1. KPt₄ (space group No. 194): r2SCAN meta-GGA unit-cell volume 560.6 Å³, number of atoms in the cell 20
2. PdNiBi₂ (space group No. 164): PET-OMat-S (machine-learned potential) unit-cell volume (Z = 1) 85.76 Å³
3. Ti₅Te₄ (space group No. 87): r²SCAN+rVV10 unit-cell volume (18 atoms) 403.7 Å³, volume per atom 22.43 Å³
4. AgIn₅Te₄Se₄ (space group No. 111): r²SCAN+rVV10 unit-cell volume 443.0 Å³, number of atoms in the cell 14
5. TcAlSi (space group No. 107): r2SCAN meta-GGA unit-cell volume (Z = 2) 80.04 Å³, volume per atom 13.34 Å³
6. GeSn2C2 (space group Imm2): rev-vdW-DF2 unit-cell volume (Z = 4) 353.7 Å³
7. CsIn₃Br₄ (space group No. 65): MACE-MPA-0 (machine-learned potential) unit-cell volume 657.5 Å³, number of atoms in the cell 16
8. Tl5Nb2S4Br9 (space group Immm): r2SCAN meta-GGA unit-cell volume 1197 Å³, number of atoms in the cell 40
9. SrCd2H6 (space group P-31m): PET-OMat-S+D3(BJ) (machine-learned potential) unit-cell volume (Z = 1) 124.6 Å³
10. BaAuSnGe2 (space group I4mm): r2SCAN meta-GGA unit-cell volume 247.8 Å³, number of atoms in the cell 10, volume per atom 24.78 Å³
11. Hg₄ZnS₅ (space group No. 119): Stillinger-Weber (force field) unit-cell volume 479.1 Å³, number of formula units Z 2
12. C (space group No. 227): DFT-LDA unit-cell volume (8 atoms) 44.26 Å³